Within r²SCAN, TbAgS2 in No. 113 (remark: 4f moments left out) is found to have a total magnetic moment of 0.00 μB per formula unit.
Within r2SCAN+U, Na3Mg2CoO6 in No. 12 is found to have a total spin moment of 0.00 μB/formula unit.
CaPd7Se16O40 in P-1 was studied in HSE06+D3, where its magnetic moment equals 0.00 μB per formula unit.
V64NiAl31C32 in No. 187 was studied in GGA-PBEsol, where its total spin moment equals 0.00 μB/formula unit.
Within r2SCAN+rVV10, Cr2SiBi in No. 2 (remark: the magnetic order is undecided) is found to have a net magnetic moment of 0.1 μB per formula unit.
SrMg2Sb2 in No. 164 was studied in r2SCAN+rVV10, where its total magnetic moment equals 0.00 μB per formula unit.
Within r²SCAN, La4PdAg in P4/mcc is found to have a net moment of 0.00 μB/formula unit.
Ti3ZnSb2 in No. 115 was studied in r²SCAN, where its net magnetic moment equals 0.00 μB/formula unit.
Al2RuVO6 in R3 was studied in r2SCAN+U, where its magnetic moment equals 1.0 μB/formula unit.
Within rev-vdW-DF2, BNSO5F2 in No. 1 is found to have a net magnetisation per formula unit of 0.00 μ_B.
Within GGA-PBEsol, Sr2Mg2Rh in No. 11 is found to have a net magnetisation of 0.00 μB per formula unit.
Hf3Co2In3 in No. 189 was studied in r²SCAN, where its total magnetic moment per formula unit equals 0.00 μB.
Cs2KMoF6 in No. 225 was studied in WC, where its net moment per formula unit equals 3.0 μB.
Within r2SCAN+rVV10, PdSnAs in No. 14 is found to have a net moment per formula unit of 0.00 μB.
CoFeTe2 in No. 7 was studied in r²SCAN, where its magnetic moment equals 0.00 μB/formula unit.
Within r²SCAN, Rb5IO6 in Cm is found to have a total spin moment of 0.00 μB per formula unit.
K2Hf4Cr2O13 in C2/m was studied in PBE+U (remark: another spin order may be lower), where its total magnetic moment per formula unit equals 4.0 μB.
TbTe in Fm-3m was studied in r2SCAN+rVV10 (remark: 4f moments left out), where its net magnetic moment equals 0.00 μB/formula unit.
Ca3NdPd4 in No. 123 was studied in GGA-PBEsol (remark: another spin order may be lower), where its net moment equals 3.41 μB/formula unit.
Within r²SCAN, Rb2MgAu9 in No. 25 is found to have a total spin moment per formula unit of 0.00 μB.
Within r²SCAN, Au3Zn2Al in No. 164 is found to have a magnetic moment of 0.00 μB per formula unit.
Within WC, HfMnIrRh in No. 216 is found to have a net moment per formula unit of 4.78 μB.
BaGa2As2 in No. 14 was studied in r²SCAN, where its net moment per formula unit equals 0.00 μB.
Within r²SCAN, Li4CrMn3O8 in No. 2 (remark: another spin order may be lower) is found to have a net moment per formula unit of 1.01 μB.